First-principles data

crystal, symmetry, method, lowest Drude plasma frequency in any crystal direction [eV], largest plasma energy ħω_p along any direction [eV], plasma frequency ωp along a [eV], plasma frequency ωp along b [eV], plasma frequency for light polarized along c [eV], root mean square Fermi velocity [10⁵ m/s]
Sn5SbAs4, R-3m, DFT (r2SCAN), 7.18, 7.20, 7.20, 7.20, 7.18, 11.50